| Compound | Space group | Method | Remark | Result |
|---|---|---|---|---|
| TiNb2C2 | Immm | PET-MAD-S 1.6 (machine-learned potential) | - | cell volume (10 atoms) 128.0 Å³; volume per atom 12.80 Å³ |
| LiInSe2 (lithium selenoindate) | R-3m | r2SCAN+rVV10 | - | cell volume (hexagonal axes) 256.0 Å³; number of atoms in the cell 12 |
| MgZr(BO3)2 | R-3 | DFT-r2SCAN | - | cell volume (hexagonal axes) 295.8 Å³; number of atoms in the cell 30 |
| InGaAt6 | C2 | HSE06+D3(BJ) | - | cell volume 608.7 Å³; number of formula units Z 2 |
| Cd2FeHgTe4 | Pmm2 | DFT-PBEsol | - | cell volume 255.2 Å³; number of formula units Z 1 |
| AsTe2 | P-3m1 | DFT (LDA) | - | cell volume (Z = 1) 80.07 Å³ |
| Y3Pd20P6 | Fm-3m | DFT-r2SCAN | - | cell volume 1810 Å³; number of atoms in the cell 116 |
| LuHfTaO6 | Cc | DFT-r2SCAN | - | cell volume 420.8 Å³; number of formula units Z 4 |
| BiNb2O6 | Pnma | DFT-r2SCAN | - | cell volume (Z = 4) 468.7 Å³ |
| MgTaSb | P4/nmm | DFT-r2SCAN | - | cell volume 127.0 Å³; number of formula units Z 2 |
| MgTi2N | P-3m1 | DFT-r2SCAN | - | cell volume 116.6 Å³; number of atoms in the cell 8 |
| RbHS | P21/m | optB88-vdW | - | cell volume 153.8 Å³; number of formula units Z 2 |
| Sr2LaRuO6 | R-3 | MACE-MPA-0 (machine-learned potential) | not the ground state | cell volume (hexagonal axes, Z = 3) 453.6 Å³ |
| ZrN | P63/mmc | r2SCAN+rVV10 | - | cell volume (4 atoms) 49.97 Å³ |
| Mg2MnAu3Sb3 | P21/c | DFT-r2SCAN | - | cell volume 791.3 Å³; number of atoms in the cell 36 |
| PrU2O6 | P-3m1 | DFT-r2SCAN | - | cell volume (Z = 1) 123.6 Å³; volume per atom 13.73 Å³ |
| Ti2NbC3 | Pnma | DFT-PBEsol | - | cell volume (Z = 4) 247.2 Å³ |
| Sr32PbGe7N32 | C2 | r2SCANh | - | cell volume 2638 Å³; number of atoms in the cell 144; volume per atom 18.32 Å³ |
| SbSeBr (antimony selenide bromide) | Pnma | r2SCAN+D4 | - | cell volume (Z = 4) 352.2 Å³; volume per atom 29.35 Å³ |
| Na2TaNbO6 | R3 | DFT-PBE | - | cell volume (hexagonal axes) 367.2 Å³; number of formula units Z 3 |
| VPtSi | F-43m | DFT-PBEsol | - | cell volume 191.0 Å³; number of formula units Z 4 |
| TaCdAg | P4/nmm | DFT-PBEsol | - | cell volume 106.9 Å³; number of atoms in the cell 6 |
| Pb2TeSe | Pmmm | HISS | - | cell volume 380.4 Å³; number of formula units Z 3 |
| CaLa2Ti | P-3m1 | PET-OMAD-S (machine-learned potential) | - | cell volume (4 atoms) 122.1 Å³; volume per atom 30.52 Å³ |
| Li2TlPb | Fm-3m | DFT-PBEsol | - | cell volume 334.2 Å³; number of atoms in the cell 16 |
| Pt3Cd | Pm-3m | DFT-r2SCAN | - | cell volume (Z = 1) 64.51 Å³ |
| MgRuO4 | I41/a | DFT-PBEsol | doubtful | cell volume 252.0 Å³; number of atoms in the cell 24; volume per atom 10.50 Å³ |
| Mg2SSe | P3m1 | CHGNet 0.3.0 (machine-learned potential) | - | cell volume 201.1 Å³; number of formula units Z 2 |
| MgV2O6 (magnesium metavanadate) | C2/m | CHGNet 0.3.0 (machine-learned potential) | - | cell volume (18 atoms) 249.8 Å³ |
| AgGaSe2 (silver selenogallate) | Ibam | rev-vdW-DF2 | - | cell volume (16 atoms) 367.7 Å³; volume per atom 22.98 Å³ |
| AuAlSe2 | P42/m | DFT-PBEsol | doubtful: two programs disagree under PBEsol | cell volume (Z = 2) 217.5 Å³; volume per atom 27.18 Å³ |
| Sn (elemental tin) | I4/mmm | GFN1-xTB (tight binding) | - | cell volume (8 atoms) 289.9 Å³ |